DFT results

r2SCAN+D3(BJ) run on anorpiment (As₂S₃), P = 1 GPa finished: onset of strong absorption (10 per μm) = 2.701 eV, reflectance at 589 nm = 26.83 %, refractive index at 589 nm = 3.149, extinction coefficient at 589 nm = 0.010, refractive index at 193 nm = 1.932, extinction coefficient at 193 nm = 2.009; vs experiment: As2S3 (amorphous) at ambient pressure: refractive index = 2.46 (at 1150 nm, 298 K)
r2SCAN meta-GGA run on Cd₂HgS₂Te in I-4m2, (100) facet, 6.5-Å-thick slab finished: theoretical band gap = 1.16 eV
HSE06 hybrid DFT run on CaMn₃Cl₈ in R-3m finished: theoretical band gap = 4.92 eV
r2SCAN meta-GGA run on Cu₂MnSiTe₄ in I-42m, (001) facet finished: surface ionization energy = 5.01 eV
r2SCAN+rVV10 with HSE06 band edges run on P-3m1 ZrSe2(0001) on Fd-3m Si(111) finished: valence offset (film less substrate) = 0.278 eV, conduction offset (film less substrate) = 0.00804 eV
r2SCAN meta-GGA run on ScNi₂ on Ge(110) finished: interface energy = 0.04 J/m²
r2SCAN+U run on MgNb₄VO₁₂ in P1 finished: elastic constant (C44) = 46.9 GPa, elastic constant (C55) = 52.4 GPa, elastic constant (C66) = 80.2 GPa, elastic constant (C14) = 16.8 GPa, elastic constant (C15) = 1.3 GPa, elastic constant (C16) = -1.6 GPa
r2SCAN+rVV10 with HSE06 band edges run on MoO₃(100)/GaAs(110) heterojunction finished: valence offset (film less substrate) = -3.15 eV, conduction offset (film less substrate) = -1.26 eV
PBE+U run on CsCoZrF₇ in Cmcm finished: net magnetic moment = 0.30 μB/atom
r2SCAN meta-GGA run on FeNi₂Ir in Pmmn finished: field gradient Vzz (Fe) = 0.66 ×10²¹ V/m², field gradient Vzz (Ni) = 2.20 ×10²¹ V/m², field gradient's asymmetry (Ni) = 0.25, quadrupole coupling size (Ni) = 8.61 MHz, highest NQR line (Ni) = 4.35 MHz
HSE06 + spin-orbit coupling run on ordered Hg₀.₄Cd₀.₄Zn₀.₂Te in I-4m2 finished: undoped conductivity over relaxation time (300 K) = 7.1e-06 ×10¹⁸ per Ω m s, undoped conductivity over relaxation time (600 K) = 0.0074 ×10¹⁸ per Ω m s, undoped conductivity over relaxation time (900 K) = 0.094 ×10¹⁸ per Ω m s
r2SCAN+rVV10 run on NbSe₂(0001)/SiSe₂(010) interface finished: shortest distance across = 3.64 Å, interface dipole = 0.266 eV